monoclinic Sr2RhZn2 in C2/m / r2SCAN meta-GGA / hull distance 8 meV/atom / atomisation energy per atom 2.74 eV per atom / total density of states (TDOS) at EF 0.44 per eV per atom / γ_band 5.15 mJ/(mol K²) / theoretical density 5.31 g/cm^3
YCoSn3 in I4mm / r2SCAN meta-GGA / hull distance 133 meV/atom / atomisation energy per atom 3.98 eV per atom / total density of states (TDOS) at EF 0.33 per eV per atom / γ_band 3.90 mJ/(mol K²) / theoretical density 7.32 g/cm^3 / energy of formation including the spin-orbit interaction -0.251 eV per atom
Ti4C2SnPb in P2/m / PBEsol+DMFT / Sommerfeld coefficient 14.272 mJ/(mol K²)
tetragonal TiCuAl2 in P4/mmm / PET-OMAD-S (machine-learned potential) / wavenumber of the lowest-lying optical phonon at the Brillouin zone centre (negative if imaginary) 150.8 cm^-1 / mean coefficient of linear thermal expansion at room temperature 13.88 ppm/°C / Grüneisen γ(300 K) 1.834 / heat capacity at constant pressure (300 K) 91.88 J/(mol K) / S(298.15 K) 106.44 J/(mol K)
monoclinic K3PuO4(OH)2·2H2O in P21/c / r2SCAN meta-GGA / vibrational entropy S_vib at T = 50 K 36 J/(mol K) / vibrational entropy S_vib at T = 100 K 112 J/(mol K) / vibrational entropy S_vib at T = 200 K 245 J/(mol K) / vibrational entropy S_vib at T = 298 K 349 J/(mol K) / vibrational entropy S_vib at T = 600 K 572 J/(mol K) / vibrational entropy S_vib at T = 1000 K 761 J/(mol K)
amorphous Hf92Al8 oxynitride with 27% N / r²SCAN+rVV10 (remark: a learned potential made the glass) / lattice vibrational entropy at room temperature 2.43 k_B per atom / ZPE 69.1 meV/atom
La4Cu4O4Se3S in P4mm / r2SCAN meta-GGA / vibrational entropy S_vib at T = 50 K 72 J/(mol K) / vibrational entropy S_vib at T = 100 K 202 J/(mol K) / vibrational entropy S_vib at T = 200 K 402 J/(mol K) / vibrational entropy S_vib at T = 298 K 541 J/(mol K) / vibrational entropy S_vib at T = 600 K 806 J/(mol K) / vibrational entropy S_vib at T = 1000 K 1008 J/(mol K)
rhombohedral CrMn4Rh10Ga5 in R-3m / r2SCAN meta-GGA / hull distance 0.0 meV/atom / atomisation energy per atom 4.91 eV per atom / total density of states (TDOS) at EF 0.28 per eV per atom / γ_band 13.2 mJ/(mol K²) / theoretical density 10.03 g/cm^3
monoclinic La3Pt4Al2 in C2/m / r2SCAN meta-GGA / hull distance 70 meV/atom / atomisation energy per atom 5.80 eV per atom / total density of states (TDOS) at EF 0.61 per eV per atom / γ_band 12.87 mJ/(mol K²) / theoretical density 10.29 g/cm^3 / energy of formation including the spin-orbit interaction -1.149 eV per atom
WNi2Si3 in Pmc21, +1.5% biaxial strain in the (100) plane / PBEsol+DMFT / Sommerfeld coefficient 3.978 mJ/(mol K²)
hexagonal Zr3Ni2PdZn3 in P-62m / r2SCAN meta-GGA / hull distance 0.0 meV/atom / atomisation energy per atom 4.38 eV per atom / total density of states (TDOS) at EF 0.64 per eV per atom / γ_band 13.50 mJ/(mol K²) / theoretical density 7.99 g/cm^3
Cu4CoBr6F in Cm / r²SCAN+U / hull distance 148 meV/atom / total density of states (TDOS) at EF 0.70 per eV per atom / γ_band 19.7 mJ/(mol K²) / theoretical density 4.65 g/cm^3
Fe2PtPdSiGe in P4mm, 1 + 1 superlattice / PBEsol+DMFT / Sommerfeld coefficient 119.52 mJ/(mol K²)
monoclinic AgCd2InS4 in Cm / r²SCAN+rVV10 / vibrational entropy S_vib at T = 50 K 61.6 J/(mol K) / vibrational entropy S_vib at T = 100 K 128.8 J/(mol K) / vibrational entropy S_vib at T = 200 K 231.2 J/(mol K) / vibrational entropy S_vib at T = 298 K 301.6 J/(mol K) / vibrational entropy S_vib at T = 600 K 436.0 J/(mol K) / vibrational entropy S_vib at T = 1000 K 536.8 J/(mol K)
MgFe2NiC in P4/mmm / r2SCAN meta-GGA / hull distance 122 meV/atom / atomisation energy per atom 4.61 eV per atom / total density of states (TDOS) at EF 0.39 per eV per atom / γ_band 4.60 mJ/(mol K²) / theoretical density 5.98 g/cm^3
Ru4AuGa5 in P4/mmm / r2SCAN meta-GGA / hull distance 46 meV/atom / atomisation energy per atom 4.57 eV per atom / total density of states (TDOS) at EF 0.60 per eV per atom / γ_band 14.2 mJ/(mol K²) / theoretical density 11.23 g/cm^3 / energy of formation including the spin-orbit interaction -0.287 eV per atom
K3As in P63/mmc / DFT (PBEsol) / S(298.15 K) 195.88 J/(mol K)
orthorhombic BaSiO3 / r²SCAN, harmonic, at constant volume / Cv (r2SCAN, harmonic, T = 298 K) 88.5 J/(mol K) [experiment: heat capacity 90 J/(mol K) (298 K)]
rhombohedral Y3Ir2 in R-3 / r2SCAN meta-GGA / hull distance 20 meV/atom / atomisation energy per atom 6.15 eV per atom / total density of states (TDOS) at EF 0.54 per eV per atom / γ_band 6.35 mJ/(mol K²) / theoretical density 9.23 g/cm^3 / energy of formation including the spin-orbit interaction -0.801 eV per atom
rhombohedral Ba2Sr(BO3)2 in R-3m / r2SCAN meta-GGA / Cv (T = 50 K) 52 J/(mol K) / Cv (T = 100 K) 110 J/(mol K) / Cv (T = 200 K) 165 J/(mol K) / Cv (T = 298 K) 195 J/(mol K) / Cv (T = 600 K) 241 J/(mol K) / Cv (T = 1000 K) 261 J/(mol K)
melt-quenched amorphous 54.5PbO·16.4Nb2O5·24.2ZrO2·4.8Bi2O3 / r²SCAN+rVV10 (remark: a learned potential made the glass; the cells have voids) / lattice vibrational entropy at room temperature 3.14 k_B per atom / ZPE 57.2 meV/atom
tetragonal ZrPd6Zn in P4/mmm / r2SCAN meta-GGA / hull distance 9 meV/atom / atomisation energy per atom 4.59 eV per atom / total density of states (TDOS) at EF 0.68 per eV per atom / γ_band 12.80 mJ/(mol K²) / theoretical density 10.79 g/cm^3
BaIr3Ge2 in P6/mmm / r2SCAN meta-GGA / hull distance 90 meV/atom / atomisation energy per atom 5.69 eV per atom / total density of states (TDOS) at EF 0.30 per eV per atom / γ_band 4.32 mJ/(mol K²) / theoretical density 12.93 g/cm^3 / energy of formation including the spin-orbit interaction -0.468 eV per atom
monoclinic Ti5V3C2N2 in Cm, (010) surface plane, 3.4 Å thin film / PBEsol+DMFT / Sommerfeld coefficient 27.72 mJ/(mol K²)